trigonal Mg2GeS3 in P-3m1 was studied in DFT-r2SCAN, where its cell volume V equals 222.6 Å³ and its number of atoms in the cell equals 12.
Within DFT-HSE06, cubic Li6LuSe8 in Fm-3m is found to have a unit cell volume of 1778 Å³ and a number of formula units Z of 4.
Within DFT-PBEsol, GaAlNSb in Pmn21 is found to have a cell volume (Z = 2) of 143.2 Å³.
tetragonal ordered Cd0.2Hg0.8Se in I-4m2 was studied in Stillinger-Weber (force field), where its cell volume (20 atoms) equals 561.1 Å³.